Compound & Functional & Remark & Result \\
\hline
amorphous InGeSe (atomic ratio In:Ge:Se = 20:37:43) & r2SCAN+rVV10 & a learned potential made the glass; this method failed its lab check; its conductivities tend to be low & Allen–Feldman κ at 600 K 0.228 W/(m K) \\
amorphous As41Ge29Te30 & r2SCAN+rVV10 & a learned potential made the glass; this method failed its lab check; its conductivities tend to be low & Allen–Feldman κ at 600 K 0.161 W/(m K) \\
amorphous GeS (atomic ratio Ge:S = 21:79) & r2SCAN+rVV10 & a learned potential made the glass; this method failed its lab check; its conductivities tend to be low & Allen–Feldman κ at 100 K 0.134 W/(m K); Allen–Feldman κ at 150 K 0.147 W/(m K); Allen–Feldman κ at 200 K 0.155 W/(m K); Allen–Feldman κ at 250 K 0.159 W/(m K); Allen–Feldman κ at 400 K 0.165 W/(m K); Allen–Feldman κ at 500 K 0.166 W/(m K) \\
amorphous Ta$_{26.3}$Ti$_{2.6}$O$_{71.1}$ & r2SCAN+rVV10 & a learned potential made the glass; this method failed its lab check; its conductivities tend to be low & Allen–Feldman κ at 600 K 0.813 W/(m K) \\
amorphous GaGeSe (atomic ratio Ga:Ge:Se = 19:38:43) & r2SCAN+rVV10 & a learned potential made the glass; this method failed its lab check; its conductivities tend to be low & Allen–Feldman κ at 100 K 0.206 W/(m K); Allen–Feldman κ at 150 K 0.225 W/(m K); Allen–Feldman κ at 200 K 0.233 W/(m K); Allen–Feldman κ at 250 K 0.237 W/(m K); Allen–Feldman κ at 400 K 0.242 W/(m K); Allen–Feldman κ at 500 K 0.243 W/(m K) \\
amorphous Ta$_{20.6}$La$_{11.1}$O$_{68.3}$ & r2SCAN+rVV10 & a learned potential made the glass; this method failed its lab check; its conductivities tend to be low & Allen–Feldman κ at 600 K 0.738 W/(m K) \\
amorphous Si$_{24.8}$Ba$_{6.6}$P$_{3.5}$O$_{65}$ & r2SCAN+rVV10 & a learned potential made the glass; this method failed its lab check; its conductivities tend to be low & Allen–Feldman κ at 600 K 0.815 W/(m K) \\
amorphous SiB$_{0.515}$ (mass density 2.258 g cm⁻³) & r2SCAN+rVV10 & a learned potential made the glass; this method failed its lab check; its conductivities tend to be low & Allen–Feldman κ at 100 K 0.405 W/(m K); Allen–Feldman κ at 150 K 0.546 W/(m K); Allen–Feldman κ at 200 K 0.628 W/(m K); Allen–Feldman κ at 250 K 0.678 W/(m K); Allen–Feldman κ at 400 K 0.743 W/(m K); Allen–Feldman κ at 500 K 0.761 W/(m K) \\
amorphous Si71Y20La9 oxynitride with 32% N & r2SCAN+rVV10 & a learned potential made the glass; this method failed its lab check; its conductivities tend to be low & Allen–Feldman κ at 100 K 0.375 W/(m K); Allen–Feldman κ at 150 K 0.529 W/(m K); Allen–Feldman κ at 200 K 0.641 W/(m K); Allen–Feldman κ at 250 K 0.724 W/(m K); Allen–Feldman κ at 400 K 0.870 W/(m K); Allen–Feldman κ at 500 K 0.923 W/(m K) \\
amorphous Ge$_2$Si$_5$Se$_3$ & r2SCAN+rVV10 & a learned potential made the glass; this method failed its lab check; its conductivities tend to be low & Allen–Feldman κ at 600 K 0.286 W/(m K) \\
amorphous La–Y–Al–O–N (24.4 at.% La, 10.9 at.% Y, 10 at.% Al, 28.5 at.% O and 26.3 at.% N) & r2SCAN+rVV10 & a learned potential made the glass; this method failed its lab check; its conductivities tend to be low & Allen–Feldman κ at 600 K 0.793 W/(m K) \\
amorphous Ge21Se79 & r2SCAN+rVV10 & a learned potential made the glass; this method failed its lab check; its conductivities tend to be low & Allen–Feldman κ at 600 K 0.133 W/(m K) \\
amorphous AsSbTeSe (atomic ratio As:Sb:Te:Se = 30:24:26:20) & r2SCAN+rVV10 & a learned potential made the glass; this method failed its lab check; its conductivities tend to be low & Allen–Feldman κ at 600 K 0.154 W/(m K) \\
amorphous Hf$_{3.3}$Te$_{30}$O$_{66.7}$ & r2SCAN+rVV10 & a learned potential made the glass; this method failed its lab check; its conductivities tend to be low & Allen–Feldman κ at 100 K 0.285 W/(m K); Allen–Feldman κ at 150 K 0.364 W/(m K); Allen–Feldman κ at 200 K 0.420 W/(m K); Allen–Feldman κ at 250 K 0.460 W/(m K); Allen–Feldman κ at 400 K 0.527 W/(m K); Allen–Feldman κ at 500 K 0.549 W/(m K) \\
amorphous Si$_{17.5}$Al$_9$Zn$_{8.2}$Ba$_{4.3}$O$_{61}$ & r2SCAN+rVV10 & a learned potential made the glass; this method failed its lab check; its conductivities tend to be low & Allen–Feldman κ at 600 K 0.829 W/(m K) \\
amorphous Hf$_{18.4}$Ta$_{9.5}$Si$_{3.8}$O$_{68.3}$ & r2SCAN+rVV10 & a learned potential made the glass; this method failed its lab check; its conductivities tend to be low & Allen–Feldman κ at 100 K 0.355 W/(m K); Allen–Feldman κ at 150 K 0.481 W/(m K); Allen–Feldman κ at 200 K 0.576 W/(m K); Allen–Feldman κ at 250 K 0.648 W/(m K); Allen–Feldman κ at 400 K 0.771 W/(m K); Allen–Feldman κ at 500 K 0.812 W/(m K) \\